DFT-r2SCAN gives the (0001) facet of Mg₁₅Si [P-6m2] (outermost layer Mg₃Si, subsurface 3 Mg and, on the other side, outermost layer 3 Mg, subsurface Mg) an average surface energy of 0.58 J m⁻² and a mean direction-averaged surface stress (tensile positive) of 1.2 N/m.
r2SCAN+rVV10 gives the (0001) facet of Sb₈Te₃ [R-3m] (outermost layer Te, subsurface Sb and, on the other side, outermost layer Sb, subsurface Sb, Sb, Sb and Sb) an average surface energy of 0.21 J m⁻² and a mean direction-averaged surface stress (tensile positive) of 0.7 N/m.
DFT-r2SCAN gives the (110) facet of A15 V₃Sb (outermost layer Sb, subsurface V and, on the other side, outermost layer V, subsurface V and V) an average surface energy of 2.31 J m⁻² and a mean direction-averaged surface stress (tensile positive) of 3.8 N/m.
DFT-r2SCAN predicts that the (110) surface of La3In4Ge [I4/mcm] (ending in half a plane of In over La and, on the other side, ending in half a plane of In over La2In4) has an average surface energy of 0.93 J m⁻² and a mean direction-averaged surface stress (tensile positive) of 0.7 N/m.
r2SCAN+rVV10 gives the (210) facet of ordered Mg₀.₇₅Hg₀.₂₅Se [P-43m] (outermost layer half a layer of Mg, subsurface Se, Mg (out of MgHg) and Se and, on the other side, outermost layer Hg (out of MgHg), subsurface Se, half a layer of Mg and Se) an average surface energy of 0.61 J m⁻², an E − E_VBM of occupied surface states of 0.32 eV and a mean direction-averaged surface stress (tensile positive) of -0.1 N/m.
r2SCAN+rVV10 gives the (110) facet of ordered Mg₀.₅Hg₀.₅SnAs₂ [I-4] (outermost layer HgSnAs₂, subsurface MgSnAs₂ and, on the other side, outermost layer MgSnAs₂, subsurface HgSnAs₂) an average surface energy of 0.68 J m⁻² and a mean direction-averaged surface stress (tensile positive) of 0.6 N/m.
DFT-r2SCAN gives the (0001) facet of AuSmGe [P6₃mc] (outermost layer Au, subsurface Ge and, on the other side, outermost layer Sm, subsurface Ge) an average surface energy of 1.42 J m⁻² and a mean direction-averaged surface stress (tensile positive) of 0.5 N/m.
DFT-r2SCAN gives the (021) facet of ordered Ga₀.₁₂₅Al₀.₈₇₅N [Cm] (outermost layer Al₄N₄, subsurface GaAl₃N₄ and, on the other side, outermost layer GaAl₃N₄, subsurface Al₄N₄) an average surface energy of 2.34 J m⁻², an E − E_VBM of occupied surface states of 0.44 eV, an offset of the empty surface band minimum below the bulk CBM of 1.03 eV and a mean direction-averaged surface stress (tensile positive) of -1.8 N/m.
DFT-r2SCAN predicts that the (101) facet of Sc₁₁Si₁₀ [I4/mmm] (outermost layer Sc, subsurface Sc, Si and 2 Si and, on the other side, outermost layer Si, subsurface 4 Sc) has an average surface energy of 1.50 J m⁻² and a mean direction-averaged surface stress (tensile positive) of 1.1 N/m.
DFT-r2SCAN predicts that the (001) facet of GaCo₅ [C2/m] (outermost layer 3 Co, subsurface Co₂Ga and, on the other side, outermost layer Co₂Ga, subsurface 3 Co) has an average surface energy of 1.98 J m⁻² and a mean direction-averaged surface stress (tensile positive) of 4.0 N/m.
DFT-r2SCAN gives the (001) facet of ZnAu₃Mg₂ [P4/mmm] (outermost layer Zn, subsurface Au and, on the other side, outermost layer Au, subsurface Mg, Au and Mg) an average surface energy of 1.14 J m⁻² and a mean direction-averaged surface stress (tensile positive) of 0.6 N/m.
DFT-r2SCAN gives the (011) surface of Ca2RhPtZn [Imm2] (ending in Pt over Ca and, on the other side, ending in Zn over Rh) an average surface energy of 1.09 J m⁻² and a mean direction-averaged surface stress (tensile positive) of 0.5 N/m.
r2SCAN+rVV10 gives the (102) facet of V₃NbO₁₀ [P-4m2] (outermost layer O, subsurface O (out of VO₃), half a layer of O, NbO₂ (out of NbO₃), V (out of VO) and O and, on the other side, outermost layer O (out of VO), subsurface O (out of NbO₃), half a layer of O, VO₂ (out of VO₃), V and VO) an average surface energy of 0.33 J m⁻² and a mean direction-averaged surface stress (tensile positive) of 0.8 N/m.
DFT-r2SCAN predicts that the (20-1) facet of IrCo₂ [Cm] (outermost layer 3 Co, subsurface CoIr₂ and, on the other side, outermost layer CoIr₂, subsurface 3 Co) has an average surface energy of 2.22 J m⁻² and a mean direction-averaged surface stress (tensile positive) of 2.5 N/m.
DFT-r2SCAN gives the (100) surface of Ba2PdPtIn4 [Amm2] (ending in In over BaPt and, on the other side, ending in In over BaPd) an average surface energy of 0.82 J m⁻² and a mean direction-averaged surface stress (tensile positive) of 0.5 N/m.
r2SCAN+rVV10 gives the (001) facet of FeGeAsO [P4/nmm] (outermost layer Fe₂O₂, subsurface As and, on the other side, outermost layer As, subsurface 2 Ge) an average surface energy of 0.20 J m⁻² and a mean direction-averaged surface stress (tensile positive) of 0.0 N/m.
DFT-r2SCAN gives the (110) facet of BiNi₂Y₅ [I4/mcm] (outermost layer half a layer of Y, subsurface Y₂Bi₂ and, on the other side, outermost layer half a layer of Y, subsurface Ni) an average surface energy of 1.09 J m⁻² and a mean direction-averaged surface stress (tensile positive) of 1.0 N/m.
DFT-r2SCAN predicts that the (001) facet of ordered Hf₀.₅Ti₀.₅N [P4/mmm] (outermost layer TiN, subsurface HfN and, on the other side, outermost layer HfN, subsurface TiN) has an average surface energy of 1.63 J m⁻² and a mean direction-averaged surface stress (tensile positive) of 4.2 N/m.
DFT-r2SCAN gives the (100) surface of AgHg2BS4 [Pmn21] (ending in S over Hg and, on the other side, ending in AgBS2 over S) an average surface energy of 0.21 J m⁻² and a mean direction-averaged surface stress (tensile positive) of 0.3 N/m.
r2SCAN+rVV10 gives the (112) facet of Sr₅Sb₃F [I4/mcm] (outermost layer Sb, subsurface Sr and, on the other side, outermost layer 2 Sr, subsurface Sr) an average surface energy of 0.72 J m⁻², an offset of the empty surface band minimum below the bulk CBM of 0.30 eV and a mean direction-averaged surface stress (tensile positive) of 0.3 N/m.
DFT-r2SCAN predicts that the (001) facet of Pd₃S [Cmcm] (outermost layer Pd, subsurface Pd₂S and, on the other side, outermost layer Pd₂S, subsurface Pd) has an average surface energy of 1.06 J m⁻² and a mean direction-averaged surface stress (tensile positive) of 0.8 N/m.